Simulation summary

Formula	Space group	Method	Result
Au5InSb2	P2_1/m	DFT (r2SCAN)	(ρλ)_max (worst transport axis) 23.8 ×10⁻¹⁶ Ω m²
In6Ni6Sr	Immm	DFT (r2SCAN)	(ρλ)_max (worst transport axis) 27.3 ×10⁻¹⁶ Ω m²
V4Rh5In	P4/mmm	DFT (r2SCAN)	(ρλ)_max (worst transport axis) 18.9 ×10⁻¹⁶ Ω m²
CaSc4Te6	Cmcm	r²SCAN+rVV10	(ρλ)_max (worst transport axis) 271 ×10⁻¹⁶ Ω m²
rhombohedral B2Mo	-	DFT (r2SCAN)	(ρλ)_max (worst transport axis) 10.4 ×10⁻¹⁶ Ω m²
AuCaGa	P-6m2	DFT (r2SCAN)	(ρλ)_max (worst transport axis) 12.8 ×10⁻¹⁶ Ω m²
YMn3B2	P6/mmm	DFT (r2SCAN)	(ρλ)_max (worst transport axis) 21.5 ×10⁻¹⁶ Ω m²; spin polarization P of the electric current 36 %
Am6CdS14Si2	P3	DFT (r2SCAN)	(ρλ)_max (worst transport axis) 591 ×10⁻¹⁶ Ω m²; spin polarization P of the electric current 100 %
CaAg5In	I-4m2	DFT (r2SCAN)	(ρλ)_max (worst transport axis) 14.6 ×10⁻¹⁶ Ω m²
Ga2La2NiPd3	P3m1	DFT (r2SCAN)	(ρλ)_max (worst transport axis) 22.8 ×10⁻¹⁶ Ω m²
MnNb6W	I4/mmm	DFT (r2SCAN)	(ρλ)_max (worst transport axis) 13.4 ×10⁻¹⁶ Ω m²
La4SnBiN	Cmcm	r²SCAN+rVV10	(ρλ)_max (worst transport axis) 72.1 ×10⁻¹⁶ Ω m²; spin polarization P of the electric current 10 %